Computed values

GGA-PBEsol predicts that Ni3Sn [I4/mmm] has a (ρλ)_ab of 12.69 10⁻¹⁶ Ω m², a bulk resistivity × MFP, c direction of 6.043 10⁻¹⁶ Ω m² and a ΔE relative to Pm-3m of 24.49 meV atom⁻¹. GGA-PBEsol predicts that MgZr2Ti [P4/mmm] has a (ρλ)_ab of 13.00 10⁻¹⁶ Ω m², a bulk resistivity × MFP, c direction of 14.39 10⁻¹⁶ Ω m², a ν (Hill average) of 0.296, an aggregate compressional wave velocity VP of 5.015 km s⁻¹, a transverse sound velocity vt of the polycrystalline aggregate of 2.701 km s⁻¹ and a Debye temperature derived from elastic moduli of 325.9 K. r2SCAN+rVV10 gives NiSi2 [Fm-3m] (+1% biaxial strain in the (001) plane) a (ρλ)_ab of 13.73 10⁻¹⁶ Ω m², a bulk resistivity × MFP, c direction of 14.60 10⁻¹⁶ Ω m², a strain energy per atom of 1.349 meV atom⁻¹ and a mean in-plane normal stress in the tension-positive convention of 1.651 GPa. GGA-PBEsol predicts that CN2Nb2Zr [I4mm] has a (ρλ)_ab of 5.583 10⁻¹⁶ Ω m², a bulk resistivity × MFP, c direction of 62.76 10⁻¹⁶ Ω m², a ν (Hill average) of 0.264, an aggregate compressional wave velocity VP of 8.036 km s⁻¹, a transverse sound velocity vt of the polycrystalline aggregate of 4.548 km s⁻¹ and a Debye temperature derived from elastic moduli of 673.6 K.